r2SCAN meta-GGA run on Ca₈AuGa₂ (C2/m, no. 12) finished: plasma frequency = 1.69 eV, rms Fermi velocity = 2.40 ×10⁵ m/s, resistivity times mean free path = 46.6 ×10⁻¹⁶ Ω m², lowest plasma frequency = 1.36 eV, highest plasma frequency = 1.97 eV, resistivity times mean free path along best axis = 37.5 ×10⁻¹⁶ Ω m²
r2SCAN meta-GGA run on V4GeSiC2 (P-6m2) finished: plasma frequency = 3.73 eV, rms Fermi velocity = 3.25 ×10⁵ m/s, resistivity times mean free path = 13.4 ×10⁻¹⁶ Ω m², lowest plasma frequency = 3.45 eV, highest plasma frequency = 3.86 eV, resistivity times mean free path along best axis = 12.8 ×10⁻¹⁶ Ω m²
r2SCAN meta-GGA run on Ba3Sc2Cr2As2O5 (I4/mmm) finished: plasma frequency = 1.69 eV, rms Fermi velocity = 2.42 ×10⁵ m/s, resistivity times mean free path = 46.4 ×10⁻¹⁶ Ω m², lowest plasma frequency = 0.31 eV, highest plasma frequency = 2.05 eV, resistivity times mean free path along best axis = 32.1 ×10⁻¹⁶ Ω m²
r2SCAN meta-GGA run on AuZn₁₃ (C2/m, no. 12) finished: plasma frequency = 6.15 eV, rms Fermi velocity = 10.2 ×10⁵ m/s, resistivity times mean free path = 14.5 ×10⁻¹⁶ Ω m², lowest plasma frequency = 5.52 eV, highest plasma frequency = 7.14 eV, resistivity times mean free path along best axis = 11.3 ×10⁻¹⁶ Ω m²
r2SCAN meta-GGA run on Sc₃Mn₂RuGe₃ (Amm2, no. 38) finished: plasma frequency = 2.25 eV, rms Fermi velocity = 2.47 ×10⁵ m/s, resistivity times mean free path = 25.4 ×10⁻¹⁶ Ω m², lowest plasma frequency = 0.89 eV, highest plasma frequency = 3.46 eV, resistivity times mean free path along best axis = 11.2 ×10⁻¹⁶ Ω m²
r2SCAN meta-GGA run on Y₃Mg₂Au₃Sn (Amm2, no. 38) finished: plasma frequency = 3.20 eV, rms Fermi velocity = 4.41 ×10⁵ m/s, resistivity times mean free path = 22.2 ×10⁻¹⁶ Ω m², lowest plasma frequency = 2.41 eV, highest plasma frequency = 4.31 eV, resistivity times mean free path along best axis = 12.4 ×10⁻¹⁶ Ω m²
r2SCAN meta-GGA run on Ag₂Ga₂Sn (C2/m, no. 12) finished: plasma frequency = 7.32 eV, rms Fermi velocity = 11.7 ×10⁵ m/s, resistivity times mean free path = 11.2 ×10⁻¹⁶ Ω m², lowest plasma frequency = 6.26 eV, highest plasma frequency = 8.03 eV, resistivity times mean free path along best axis = 9.66 ×10⁻¹⁶ Ω m²
r²SCAN+rVV10 run on Pt₃Bi₅Te (P2/m, no. 10) finished: plasma frequency = 3.55 eV, rms Fermi velocity = 5.75 ×10⁵ m/s, resistivity times mean free path = 24.7 ×10⁻¹⁶ Ω m², lowest plasma frequency = 3.16 eV, highest plasma frequency = 4.08 eV, resistivity times mean free path along best axis = 19.4 ×10⁻¹⁶ Ω m²